DFT results

r2SCAN run on ZnPdSc (space group P6̄2m) finished: ΔEf = -0.71 eV/atom
HSE06 run on Sn₂In₂Au₅ (space group P3̄m1) finished: DOS within ~0.2 eV of EF = 0.299 states/eV per atom
HSE06 run on ErTbRb₂Te₄ (space group P2/m) (remark: 4f levels left out) finished: calculated direct band gap = 1.94 eV
r2SCAN run on PbHF₃ (space group P2₁/m) finished: m*h,a = 1.2 m₀, hole effective mass along the b axis = 2.4 m₀, hole effective mass mh* normal to the (001) plane = 4.6 m₀